DFT results

compound & space group & method & result \\
\hline
NaLaTe2 & No. 166 & r2SCAN meta-GGA & cell volume (hexagonal axes) 417.8 Å³; number of formula units Z 3 \\
CdPb2As2 & R-3m & rVV10 & cell volume (hexagonal axes, 15 atoms) 422.6 Å³; volume per atom 28.17 Å³ \\
KNa2SbS4 & No. 121 & r2SCAN meta-GGA & cell volume (16 atoms) 401.6 Å³; volume per atom 25.10 Å³ \\
Al2Pd3Zn & No. 123 & r²SCAN+SOC & cell volume (6 atoms) 84.66 Å³ \\
ordered Sc0.4In0.2Al0.4N & No. 12 & vdW-DF-cx & cell volume (20 atoms) 208.8 Å³ \\
1T-hafnium diselenide & No. 164 & vdW-DF-cx & cell volume 73.08 Å³; number of atoms in the cell 3 \\
Y3PdAg & No. 2 & r2SCAN meta-GGA & cell volume (10 atoms) 254.5 Å³ \\
Hg2GeSe4 & No. 82 & RPBE & cell volume 432.4 Å³; number of atoms in the cell 14 \\
Os2Si3 (osmium sesquisilicide) & No. 164 & r2SCAN meta-GGA & cell volume (Z = 1) 71.85 Å³ \\
MgNiSb2O7 & P-1 & r²SCAN+U & cell volume 246.6 Å³; number of formula units Z 2 \\
Sb7AsS12 & Pm & PET-MAD-S 1.6+D3(BJ) (machine-learned potential) & cell volume (Z = 1) 484.9 Å³; volume per atom 24.25 Å³ \\
CsCl-type ScRu & - & DFT-LDA & cell volume (Z = 1) 30.79 Å³ \\
Mo2PdCu & No. 139 & r2SCAN meta-GGA & cell volume 114.4 Å³; number of atoms in the cell 8 \\
URhSb & F-43m & r2SCAN meta-GGA & cell volume 283.3 Å³; number of atoms in the cell 12 \\
WCuNi2 & No. 119 & HSE06 hybrid DFT & cell volume (8 atoms) 95.45 Å³ \\
Ru2CuAg & No. 10 & GGA-PBE & cell volume (Z = 1) 57.78 Å³ \\
NbTe2Cl2 & No. 12 & HSE06+D3(BJ) & cell volume 510.9 Å³; number of atoms in the cell 20; volume per atom 25.54 Å³ \\
Y3AsSe2 & No. 71 & r2SCAN meta-GGA & cell volume (12 atoms) 290.4 Å³ \\
Pt2Si (diplatinum silicide) & No. 194 & GGA-PBE & cell volume (6 atoms) 91.34 Å³; volume per atom 15.22 Å³ \\
Li4Rh2TlIn & P-4m2 & r2SCAN meta-GGA & cell volume 125.0 Å³; number of formula units Z 1; volume per atom 15.62 Å³ \\
ordered Hg0.4Cd0.6Te & No. 160 & r2SCAN meta-GGA & cell volume (hexagonal axes) 1061 Å³; number of atoms in the cell 30 \\
La4Zn2Al & R-3m & GGA-PBEsol & cell volume (hexagonal axes) 575.1 Å³; number of formula units Z 3 \\
Ag & Fm-3m & TPSS & cell volume 68.46 Å³; number of atoms in the cell 4 \\
Ca2Co4Si2GeSb & No. 38 & r2SCAN meta-GGA & cell volume (Z = 2) 323.4 Å³ \\
Cd7Se6Te & No. 12 & GGA-PBEsol & cell volume 647.2 Å³; number of formula units Z 2 \\
Li2ZnGeTe4 & No. 82 & HSE06 hybrid DFT & cell volume (16 atoms) 479.1 Å³; volume per atom 29.94 Å³ \\
cuprite-type silver oxide & - & GGA-PBE & cell volume (Z = 2) 111.7 Å³ \\
PtPdGeSi & No. 26 & PET-OMat-S (machine-learned potential) & cell volume (Z = 2) 127.8 Å³ \\
Cr8Co & C2/m & MEAM (force field) & cell volume 211.4 Å³; number of formula units Z 2; volume per atom 11.74 Å³ \\
In5As4Sb & No. 160 & PET-OMAD-S (machine-learned potential) & cell volume (hexagonal axes) 884.2 Å³; number of formula units Z 3; volume per atom 29.47 Å³ \\
Rb2PdC2 & No. 164 & DFT-LDA & cell volume 122.0 Å³; number of atoms in the cell 5; volume per atom 24.39 Å³ \\
Ta4Mo & No. 87 & r²SCAN+D3(BJ) & cell volume 172.9 Å³; number of atoms in the cell 10 \\